Calculations on the (010) surface of LaYCo2 (Amm2) (8.0 Å film) with PBEsol+DMFT yield a linear specific heat coefficient γ of 12.692 mJ/(mol K²).
Calculations on NiBiNO (#129) (under 3 GPa pressure) with PBEsol+DMFT yield a linear specific heat coefficient γ of 2.092 mJ/(mol K²).
With PBEsol+DMFT, we obtain for MoMn2Al (#225) (-3% (001) biaxial strain) a linear specific heat coefficient γ of 35.208 mJ/(mol K²).
Calculations on TaFeIrZn (#216) with PBEsol+DMFT yield a linear specific heat coefficient γ of 1.864 mJ/(mol K²).
With PBEsol+DMFT, we obtain for Ni2Te (#63) (+1.5% (010) biaxial strain) a linear specific heat coefficient γ of 11.967 mJ/(mol K²).
Calculations on TiNbSn2As2 (#99) with PBEsol+DMFT yield a linear specific heat coefficient γ of 4.182 mJ/(mol K²).
Calculations on TaNi6Ga (#123) with PBEsol+DMFT yield a linear specific heat coefficient γ of 3.784 mJ/(mol K²).
Calculations on V2Ga (#69) with PBEsol+DMFT yield a linear specific heat coefficient γ of 8.562 mJ/(mol K²).